{"compound": "trigonal Ca1 F6 Pt1", "space_group": "P-31c, #163", "system": "ion: Ca, by: vacancy, directions: 1", "method": "r2SCAN+rVV10 (on a learned potential's structures, which DFT didn't relax again where its forces were small, with any size correction from that potential's own relaxations)", "Ca vacancy migration barrier [eV]": 1.17}